Calculated properties

## Pd9PtGa2 (space group P4/mmm, no. 123)
r2SCAN meta-GGA results
PDOS(EF) of palladium 4d orbitals per eV per atom of Pd: 0.96
PDOS(EF) of platinum 5d orbitals per eV per atom of Pt: 1.12
PDOS(EF) of gallium 4s orbitals per eV per atom of Ga: 0.11
PDOS(EF) of gallium 4p orbitals per eV per atom of Ga: 0.10

## RbCdIrI2Br2Cl2 (space group P1)
BLYP results
formation enthalpy: -0.97 eV per atom

## LuWO4 (space group P2/c), (001) surface, ending in half a plane of O over half a plane of O and O
r2SCAN+U results
specific surface energy: 1.23 J/m²

## Mo3Au2 (space group I4/mmm, no. 139)
PET-MAD-S 1.6 (machine-learned potential) results
G_VRH: 58.98 GPa
E_VRH: 159.1 GPa
C11: 236.6 GPa
C12: 152.6 GPa
C13: 150.7 GPa
C33: 202.0 GPa

## lanthanum metaphosphate (LaP3O9) (space group Cc, no. 9)
HSE06 hybrid DFT results
calculated minimum direct band gap: 7.53 eV
calculated band gap including spin-orbit coupling: 7.41 eV

## LaInTe2 (space group Amm2, no. 38), holes in the valence band
r2SCAN + spin-orbit coupling results
remark: The undoped crystal's own electrons and holes change the coefficient by 10 μV/K or more up to 10¹⁹ per cm³ at 600 K and up to 10²⁰ at 900 K, and the second set's often at heavier doping and lower temperature too. Those values, of which some even have their sign reversed, hang on the gap, and on giving electrons and holes the same relaxation time. r2SCAN usually makes a gap too narrow. HSE06 gives these bands a gap of 0.41 eV
maximum PF/τ at 300 K: 7.3 ×10¹⁰ W/(m K² s)
maximum PF/τ at 600 K: 26 ×10¹⁰ W/(m K² s)
maximum PF/τ at 900 K: 51 ×10¹⁰ W/(m K² s)

## AgCu2F8 (space group P21/c, no. 14)
r2SCAN meta-GGA results
E above hull: 107 meV per atom
cohesive energy (E_coh): 3.08 eV per atom
density ρ: 4.70 g/cm^3

## NaLa6OsI12 (space group R-3, no. 148)
r2SCAN+rVV10 results
remark: may be too low, without LO-TO splitting
max. phonon frequency: 164 cm⁻¹